DFT results

We ran r2SCAN on LaO₃Y in C2 and found that its cell volume V (Z = 16) is 1330 Å³ and its volume per atom is 16.63 Å³.